Calculated properties

formula	symmetry	method	result
CsTiSeS<sub>2</sub>	P-1	r2SCAN+rVV10	electron effective mass m* 1.90 m_e
Hf<sub>2</sub>AsTe<sub>2</sub>	R-3m	r2SCAN+rVV10	ε<sub>2</sub> at 0.5 eV excluding the intraband (Drude) term 15; ε<sub>2</sub> at 0.75 eV excluding the intraband (Drude) term 12; ε<sub>2</sub> at 1 eV excluding the intraband (Drude) term 8.1; ε<sub>2</sub> at 1.25 eV excluding the intraband (Drude) term 4.2; ε<sub>2</sub> at 1.5 eV excluding the intraband (Drude) term 3.7; ε<sub>2</sub> at 2 eV excluding the intraband (Drude) term 11
YPdGa<sub>4</sub>	Cmcm	r2SCAN	occupation n_4d per Y atom 2.2; centroid of the occupied Y 4d PDOS (E<sub>F</sub> = 0) -2.80 eV; occupation n_4d per Pd atom 9.2; centroid of the occupied Pd 4d PDOS (E<sub>F</sub> = 0) -4.19 eV; occupation n_4s per Ga atom 1.1; centroid of the occupied Ga 4s PDOS (E<sub>F</sub> = 0) -6.59 eV
MgRh<sub>2</sub>In	Fm-3m	LDA	lowest optical phonon frequency at Γ (imaginary shown as negative) 171.8 cm-1